## MnSc2S4 (Fd-3m), (100) surface, ending in half a plane of Mn over Sc2S4
r2SCAN results
mean surface energy: 0.62 J/m²
filled surface states above valence top: 0.19 eV
mean tensile surface stress averaged over directions: 1.3 N/m

## Sn2S3 (No. 11), (100) face, outermost layer S, subsurface Sn (out of SnS) and SnS and, on the other side, outermost layer S (out of SnS), subsurface Sn
r2SCAN+rVV10 results
mean surface energy: 0.32 J/m²
mean tensile surface stress averaged over directions: 0.8 N/m

## CaAgAu2Ga2 (P-3m1), (0001) surface, ending in AuGa over Ag and, on the other side, ending in Ca over AuGa
r2SCAN results
mean surface energy: 0.92 J/m²
mean tensile surface stress averaged over directions: 0.1 N/m

## LiMgAuSn (No. 216), (111) face, outermost layer a half-occupied layer of Li, subsurface Sn and, on the other side, outermost layer a half-occupied layer of Li, subsurface Mg
r2SCAN results
mean surface energy: 0.57 J/m²
mean tensile surface stress averaged over directions: 2.5 N/m

## Nb3Al2N (No. 213), (111) face, outermost layer Nb (out of Nb3N), subsurface Al and, on the other side, outermost layer Nb2N (out of Nb3N), subsurface Al
r2SCAN results
mean surface energy: 2.31 J/m²
mean tensile surface stress averaged over directions: 2.0 N/m

## W3Al (No. 223), (100) face, outermost layer W, subsurface W2Al and, on the other side, outermost layer W2Al, subsurface W
r2SCAN results
mean surface energy: 3.27 J/m²
mean tensile surface stress averaged over directions: 2.8 N/m